DFT results

crystal	symmetry	functional	volume of the conventional unit cell (20 atoms) [Å³]	volume per atom [Å³]
Ba4TiTa3O12	#123	DFT (PBEsol)	265.8	13.29